First-principles data

Q: What does PET-OMAD-S+D3(BJ) (machine-learned potential) give for bismuth(III) telluride (Bi2Te3) (R-3m)?
A: The unit-cell volume (hexagonal axes, Z = 3) is 473.2 Å³.

Q: What does GGA-PBE give for AuGaSeTe (P4/mmm)?
A: The unit-cell volume is 92.05 Å³ and the number of formula units Z is 1.

Task: estimate the EAM (force field) result for CuCoPtNi (Pmmm).
Answer: unit-cell volume (4 atoms) 46.84 Å³

Task: estimate the DFT-LDA result for SnGeTe2 (Pmn21).
Answer: unit-cell volume (8 atoms) 223.4 Å³

Q: What does r2SCAN+D3 give for MgF2·4H2O (C2/m)?
A: The unit-cell volume (Z = 2) is 271.5 Å³ and the volume per atom is 9.050 Å³.

Task: estimate the PET-MAD-S 1.6 (machine-learned potential) result for LaScPtSi2 (I-4m2).
Answer: unit-cell volume (Z = 2) 199.0 Å³

Q: What does BLYP give for AgInTe2 (I-42d)?
A: The unit-cell volume (16 atoms) is 603.0 Å³.

Q: What does r²SCAN give for BaLa2Ni9 (R-3m)?
A: The unit-cell volume (hexagonal axes, Z = 3) is 553.7 Å³ and the volume per atom is 15.38 Å³.

Q: What does r2SCANh give for Li5Cu3S4 (P-43m)?
A: The unit-cell volume (12 atoms) is 172.8 Å³.

Task: estimate the GGA-PBE result for BaNbO2N (P3121).
Answer: unit-cell volume (15 atoms) 214.7 Å³

Task: estimate the DFT-LDA result for stannous oxide (SnO) (Pmn2_1).
Answer: unit-cell volume (4 atoms) 69.29 Å³

Task: estimate the r²SCAN result for GaBN2 (Pna21).
Answer: unit-cell volume (16 atoms) 132.5 Å³ and volume per atom 8.280 Å³

Q: What does r²SCAN give for Fe2Ni5Si (P4/mmm)?
A: The unit-cell volume (Z = 1) is 86.72 Å³.

Q: What does HSE give for Tl3NbO4 (Pmn21)?
A: The unit-cell volume is 366.9 Å³ and the number of formula units Z is 2.

Q: What does PET-OMat-S (machine-learned potential) give for LuAuIn (P-62m)?
A: The unit-cell volume is 200.5 Å³ and the number of atoms in the cell is 9.

Q: What does r²SCAN give for Nb6AlSn (Pm-3)?
A: The unit-cell volume is 144.3 Å³ and the number of atoms in the cell is 8.

Q: What does GGA-PBEsol give for Pb8Se3TeS4 (Pm)?
A: The unit-cell volume is 442.9 Å³ and the number of atoms in the cell is 16.

Q: What does r2SCAN+rVV10 give for RbBa2SbO (P4/mmm)?
A: The unit-cell volume is 157.2 Å³ and the number of atoms in the cell is 5.

Task: estimate the PET-OMat-S (machine-learned potential) result for Hf2S (P-3m1).
Answer: unit-cell volume 58.21 Å³ and number of formula units Z 1

Q: What does rVV10 give for C7H6N2 (P2_1)?
A: The unit-cell volume (Z = 2) is 279.2 Å³.

Task: estimate the vdW-DF3-opt2 result for La2TeI2 (R-3m).
Answer: unit-cell volume (hexagonal axes) 567.6 Å³ and number of atoms in the cell 15

Q: What does r²SCAN give for V2TaNb2C5 (C2/m)?
A: The unit-cell volume (20 atoms) is 208.5 Å³.

Q: What does SevenNet-0 (machine-learned potential) give for YAgSn (P6_3mc)?
A: The unit-cell volume is 145.0 Å³ and the number of formula units Z is 2.

Task: estimate the PET-OMat-S (machine-learned potential) result for CoIn2Te4 (C2).
Answer: unit-cell volume (Z = 2) 480.9 Å³